Simulation summary

Pt3YB (I4mm) / r2SCAN / unit cell volume (10 atoms) 158.5 Å³